Calculated properties

We ran r²SCAN+rVV10 on a randomly mixed alloy of Cu₂CdGeTe₁.₅Se₂.₅ (space group I4̄2m) and found that its alloy mixing energy E_mix is 13.8 meV/atom, its mixing enthalpy interaction parameter is 0.117 eV per shared site, its crystallographic density Dx is 5.89 g cm⁻³ and its relative excess volume V^E/V_Vegard is 0.0 %.
We ran r²SCAN+rVV10 on a random alloy of Ge0.25Sn0.75S (space group Pnma) and found that its alloy mixing energy E_mix is 5.1 meV/atom, its mixing enthalpy interaction parameter is 0.054 eV per shared site, its crystallographic density Dx is 4.86 g cm⁻³ and its relative excess volume V^E/V_Vegard is 0.4 %.
We ran r²SCAN+U on a random alloy of CaV0.25Mn0.75O3 (space group Pnma) and found that its alloy mixing energy E_mix is -5.0 meV/atom, its mixing enthalpy interaction parameter is -0.132 eV per shared site, its crystallographic density Dx is 4.47 g cm⁻³ and its relative excess volume V^E/V_Vegard is 1.3 %.
When a randomly mixed alloy of Mg₀.₈₈₉Zn₀.₁₁₁Te (space group F4̄3m) is calculated with r²SCAN+rVV10, the alloy mixing energy E_mix is 6.1 meV/atom, the mixing enthalpy interaction parameter is 0.124 eV per shared site, the crystallographic density Dx is 3.96 g cm⁻³ and the relative excess volume V^E/V_Vegard is -0.1 %.
We ran r²SCAN+U on a randomly mixed alloy of BiFe₀.₁₂₅Al₀.₈₇₅O₃ (space group R3c) and found that its alloy mixing energy E_mix is 7.0 meV/atom, its mixing enthalpy interaction parameter is 0.318 eV per shared site, its net spin magnetization is 0.00 μB per atom, its crystallographic density Dx is 8.44 g cm⁻³ and its relative excess volume V^E/V_Vegard is 0.2 %.
We ran r2SCAN on a random alloy of Ga0.625Mo0.375N (space group P63mc) (remark: The cell didn't keep the structure that is given, since its atoms lie 0.29 Å (rms) from their sites, so its values are those of a distorted form) and found that its alloy mixing energy E_mix is 169.7 meV/atom, its mixing enthalpy interaction parameter is 1.448 eV per shared site, its crystallographic density Dx is 6.53 g cm⁻³ and its relative excess volume V^E/V_Vegard is 2.8 %.
We ran r²SCAN+rVV10 on a randomly mixed alloy of SnSe₀.₅Te₀.₅ (space group Pnma) and found that its alloy mixing energy E_mix is 11.5 meV/atom, its mixing enthalpy interaction parameter is 0.092 eV per shared site, its crystallographic density Dx is 6.17 g cm⁻³ and its relative excess volume V^E/V_Vegard is 0.8 %.
When a randomly mixed alloy of Ba₄Nb₁.₂₅Ta₀.₇₅O₉ (space group P6₃/m) is calculated with r2SCAN, the alloy mixing energy E_mix is -0.2 meV/atom, the mixing enthalpy interaction parameter is -0.007 eV per shared site, the crystallographic density Dx is 5.91 g cm⁻³ and the relative excess volume V^E/V_Vegard is -0.1 %.
When a randomly mixed alloy of Gd₀.₆₂₅Y₀.₃₇₅TaO₄ (space group C2/c) is calculated with r2SCAN, the alloy mixing energy E_mix is 0.7 meV/atom, the mixing enthalpy interaction parameter is 0.018 eV per shared site, the crystallographic density Dx is 8.34 g cm⁻³ and the relative excess volume V^E/V_Vegard is 0.0 %.
We ran r2SCAN on a randomly mixed alloy of HfMn₁.₅Al₀.₅ (space group P6₃/mmc) and found that its alloy mixing energy E_mix is -14.8 meV/atom, its mixing enthalpy interaction parameter is -0.118 eV per shared site, its crystallographic density Dx is 9.30 g cm⁻³ and its relative excess volume V^E/V_Vegard is 1.1 %.